Computed values

Compound  Space group  Method  Remark  Result
In2VO4(AsO4)  Amm2  r2SCAN+rVV10  -  magnetic moment 0.00 μB/formula unit
cubic lanthanum cobaltate  Pm-3m  PBEsol  other calculations of this phase find no net moment  total magnetic moment 1.36 μB/formula unit
Hf2O5Pb  Pmmn  r2SCAN  -  total spin moment 0.00 μB/formula unit
O15Sr3Ta5  P4/mmm  r2SCAN  -  net magnetisation 0.00 μB per formula unit
BaK12S25SbY13  R3  r2SCAN  -  total magnetic moment per formula unit 0.00 μB
CuH2O4Si  Pm  PBEsol  another spin order may be lower  net magnetisation per formula unit 1.00 μB
dysprosium orthoaluminate perovskite  -  r2SCAN  4f moments left out  net magnetisation per formula unit 0.00 μB
Cd8Mg27SiTe36  P-4m2  HSEsol  -  magnetic moment 0.00 μB/formula unit
CoFe  P21/m  LDA  -  magnetic moment 4.18 μB/formula unit
AgB2CoY  I-4m2  PBEsol  another spin order may be lower  magnetic moment 0.51 μB per formula unit
CsAlS2  P4222  PBE  -  total magnetic moment 0.00 μB per formula unit
I6Pu2Tl  P-31m  r2SCAN+U  -  total magnetic moment 11.00 μB/formula unit
HfS3Se5V3  P3m1  HISS  another spin order may be lower  magnetic moment 3.49 μB/formula unit
manganese aluminium boride MAB phase  -  PBEsol  other calculations of this phase find no net moment  magnetic moment 0.62 μB/formula unit
O2Te3Th2  P4mm  PBEsol  -  net moment 0.00 μB/formula unit
S2Se2Sn2Te2V  C2/m  LDA  another spin order may be lower  magnetic moment per formula unit 0.82 μB